Simulation summary

## tetragonal La2PdHgSb2O2 (P-4m2)
PBEsol+DMFT results
electronic specific heat coefficient: 5.424 mJ/(mol K²)

## tetragonal ZrTiSi (I4/mmm)
PBEsol+DMFT results
electronic specific heat coefficient: 8.259 mJ/(mol K²)

## tetragonal Sc4TiCd5 (P4/mmm), (110) biaxial strain, ε = +0.5%
PBEsol+DMFT results
electronic specific heat coefficient: 29.24 mJ/(mol K²)

## hexagonal MoNi3 (P63/mmc)
PBEsol+DMFT results
electronic specific heat coefficient: 12.952 mJ/(mol K²)

## orthorhombic TaNb2B4 (Immm)
PBEsol+DMFT results
electronic specific heat coefficient: 4.788 mJ/(mol K²)

## Fe2Hf3Si4 (C2/m)
PBEsol+DMFT results
electronic specific heat coefficient: 11.610 mJ/(mol K²)

## orthorhombic Mo3AlGa2Sb3 (Fmm2), (100) biaxial strain, ε = -2.4%
PBEsol+DMFT results
electronic specific heat coefficient: 2.610 mJ/(mol K²)

## orthorhombic CaMnRhAsP (Imm2)
PBEsol+DMFT results
electronic specific heat coefficient: 7.570 mJ/(mol K²)

## cubic TiFeCoGe (F-43m)
PBEsol+DMFT results
electronic specific heat coefficient: 27.636 mJ/(mol K²)

## Ni2AuGa (P4/mmm)
PBEsol+DMFT results
electronic specific heat coefficient: 3.640 mJ/(mol K²)

## cubic ordered Zr0.5Ti0.5Co2 (F-43m)
PBEsol+DMFT results
electronic specific heat coefficient: 13.716 mJ/(mol K²)

## rhombohedral ordered Ta1.5Nb1.5Pt (R32), 1:1 superlattice
PBEsol+DMFT results
electronic specific heat coefficient: 12.964 mJ/(mol K²)